Calculations on Rh2CuGe (space group No. 225) with HSE06 hybrid DFT yield a calculated VBM–CBM gap of 0.00 eV.
With HSE06+D3, we obtain for C14H4Br10 (space group P-1) (at 3 GPa) a calculated VBM–CBM gap of 3.50 eV.
With OFR2, we obtain for Pd2Pt2SiGe (space group No. 156) (superlattice period 2 + 2) a calculated VBM–CBM gap of 0.00 eV.
With HSE06 hybrid DFT, we obtain for orthorhombic indium tungstate (biaxially strained by +1.5% in the (001) plane) a calculated VBM–CBM gap of 6.12 eV.
With HSE06 hybrid DFT, we obtain for K3SnSb3 (space group No. 8) a calculated VBM–CBM gap of 0.19 eV.
With r2SCAN meta-GGA, we obtain for Mn2PdZn9 (space group No. 12) a calculated VBM–CBM gap of 0.00 eV.
With HSE06 hybrid DFT, we obtain for Ba3Sc2WO9 (space group No. 164) a calculated VBM–CBM gap of 3.97 eV.
With HSE06 hybrid DFT, we obtain for a (100) film of Pd4Au5 (about 8 Å thick ({110} on the underlying cubic axes), with Zn for the outermost Au) a calculated VBM–CBM gap of 0.00 eV.
With r2SCAN meta-GGA, we obtain for TaSi (space group Pnma) a calculated VBM–CBM gap of 0.00 eV.
Calculations on fluorine (F) (space group No. 87) (at a pressure of 2 GPa) with HSE06+D3(BJ) yield a calculated VBM–CBM gap of 5.95 eV.
With HSE06 hybrid DFT, we obtain for BiMn2Cl8 (space group No. 2) a calculated VBM–CBM gap of 0.44 eV.
Calculations on Cd8Be3O11 (space group No. 9) with G0W0 with spin-orbit coupling yield a calculated VBM–CBM gap of 2.14 eV.
Calculations on Ba2Am(BO3)2 (space group No. 12) with HSE06 hybrid DFT yield a calculated VBM–CBM gap of 0.55 eV.
Calculations on RuOsP4 (space group P2/m) (start: r²SCAN) with GW (G0W0@r2SCAN) yield a calculated VBM–CBM gap of 1.07 eV.
With r2SCAN+rVV10, we obtain for Zn2OSe (space group No. 14) a calculated VBM–CBM gap of 1.62 eV.
Calculations on Pd2Te(001) (space group No. 139) (d_slab = 8.2 Å) with vdW-DF3-opt2 yield a calculated VBM–CBM gap of 0.00 eV.